Formula, Symmetry, Method, Result
Al₂La₅Te₂, Cmce, r²SCAN+rVV10, shortest Al–Al distance 2.72 Å; minimum La–Al interatomic distance 3.26 Å; minimum La–Te interatomic distance 3.32 Å
La₅BaS₈, I4̄, DFT (r2SCAN), minimum La–S interatomic distance 2.91 Å; minimum Ba–S interatomic distance 3.08 Å
ZnPtTa, P6̄2m, DFT (r2SCAN), minimum Pt–Zn interatomic distance 2.65 Å; minimum Ta–Pt interatomic distance 2.74 Å
Au₈Cr, I4/mmm, DFT (r2SCAN), shortest Au–Au distance 2.85 Å; minimum Cr–Au interatomic distance 2.87 Å
Al₃Ag₂Eu, P6/mmm, DFT (r2SCAN), minimum Ag–Al interatomic distance 2.72 Å; minimum Eu–Ag interatomic distance 3.21 Å
Be2SnSiAs4, I-4, DFT (r2SCAN), minimum Be–As interatomic distance 2.26 Å; minimum Si–As interatomic distance 2.38 Å; minimum Sn–As interatomic distance 2.59 Å
PuP₂ClO₈, C2/m, DFT (r2SCAN), minimum P–O interatomic distance 1.52 Å; minimum Cl–O interatomic distance 1.86 Å; minimum Pu–O interatomic distance 2.20 Å
La6RuIr2Cl3, C2/m, r²SCAN+rVV10, minimum La–Ru interatomic distance 2.80 Å; minimum La–Ir interatomic distance 2.84 Å; minimum La–Cl interatomic distance 3.20 Å
Ra₂H₃Cl, P3̄m1, DFT (r2SCAN), minimum Ra–H interatomic distance 2.67 Å; shortest H–H distance 2.90 Å; minimum Ra–Cl interatomic distance 3.44 Å
SnGaCsTe₃, Cmcm, r²SCAN+rVV10, minimum Ga–Te interatomic distance 2.61 Å; minimum Sn–Te interatomic distance 3.08 Å; minimum Cs–Te interatomic distance 3.85 Å
CaGeF₆, Fm3̄m, DFT (r2SCAN), minimum Ge–F interatomic distance 1.80 Å; minimum Ca–F interatomic distance 2.24 Å
Al₂Fe₃Si₄, Cmcm, DFT (r2SCAN), minimum Fe–Si interatomic distance 2.26 Å; minimum Fe–Al interatomic distance 2.52 Å
KSbF4, Pmmn, DFT (r2SCAN), minimum Sb–F interatomic distance 1.95 Å; minimum K–F interatomic distance 2.67 Å
Co₂Hf₃Si₃, Cmcm, DFT (r2SCAN), minimum Co–Si interatomic distance 2.25 Å; minimum Hf–Si interatomic distance 2.66 Å
Sn₅La₃, Cmcm, DFT (r2SCAN), shortest Sn–Sn distance 3.04 Å; minimum La–Sn interatomic distance 3.22 Å
ScHgKF₆, P3̄1c, DFT (r2SCAN), minimum Sc–F interatomic distance 2.03 Å; minimum Hg–F interatomic distance 2.31 Å; minimum K–F interatomic distance 2.67 Å